Computed values

According to HSE, FeTiTaO6 (P42nm) has a calculated bandgap energy of 3.5 eV. According to HSE, Ba(O2)2 (C2) has a calculated bandgap energy of 2.3 eV. According to PBE0, ZrTi3Ni4Ge4 (P-43m, no. 215) has a calculated bandgap energy of 1.5 eV. At the LDA (VWN) level, Y2ScAlN4 (C2/m, no. 12) (+2% uniaxial strain along [010]) shows a calculated bandgap energy of 0.2 eV. At the HSE level, Bi2CuVO7 (P-1, no. 2) shows a calculated bandgap energy of 0.8 eV. At the GGA-PBEsol level, OsSi4P4 (P1, no. 1) (-1.5% uniaxial strain along [010]) shows a calculated bandgap energy of 1.2 eV. At the r2SCAN+rVV10 level, CeTi2O6 (P-31m, no. 162) shows a calculated bandgap energy of 1.9 eV. Experimentally, CeTi2O6 (C2/m) has a band gap of 2.7 eV. According to r²SCAN, ZnBeTe2 (P-4m2, no. 115) has a calculated bandgap energy of 2.1 eV. At the GGA-PBEsol level, monoclinic Cu2SnS3 (+1% uniaxial strain along [001], other dimensions held) shows a calculated bandgap energy of 0.0 eV. According to GW (G₀W₀@r2SCAN), Tm2S3 (P63/mcm, no. 193) (remark: 4f levels left out) has a calculated bandgap energy of 3.0 eV. In experiments on Tm2S3 (cubic), the band gap is 2.43 eV. At the r²SCAN level, La6Pt13Ga4 (Im-3m, no. 229) shows a calculated bandgap energy of 0.0 eV. At the r2SCAN+rVV10 level, FeZrCl6 (P-31c) shows a calculated bandgap energy of 1.1 eV. At the r²SCAN level, LuNbO3 (Ima2) shows a calculated bandgap energy of 1.6 eV. According to HSE, AcAgOS (P4/nmm, no. 129) (on the lattice of AcAgOSe) has a calculated bandgap energy of 2.0 eV. At the HSE level, CdI2-type MgCl2 shows a calculated bandgap energy of 7.0 eV. Measurements on MgCl2 (R-3m) find a band gap of 9.2 eV. At the r2SCAN+rVV10 level, Cs5LiBi2 (P63/mmc, no. 194) shows a calculated bandgap energy of 0.3 eV. At the HSE level, CoPdSb (P4/nmm, no. 129) shows a calculated bandgap energy of 0.0 eV. At the HSE level, LiTl3V2Cl9 (C2/m, no. 12) shows a calculated bandgap energy of 0.7 eV. According to PBEsol+DMFT, Mn2Co3In (Cmmm, no. 65) has a calculated bandgap energy of 0.0 eV. According to r²SCAN, the VMo4Ge3(101) surface (I4/mcm, no. 140) (4.3 Å film) has a calculated bandgap energy of 0.0 eV. At the r²SCAN level, NaTlSO4 (P31c) shows a calculated bandgap energy of 4.7 eV. According to HSE, Ba2AlUO6 (Fm-3m, no. 225) has a calculated bandgap energy of 4.2 eV. At the HSEsol+SOC level, SrAu2Ga2 (P4/nmm, no. 129) (at 3 GPa) shows a calculated bandgap energy of 0.0 eV. According to HSE, Ce3PuO8 (Cmmm, no. 65) has a calculated bandgap energy of 2.6 eV.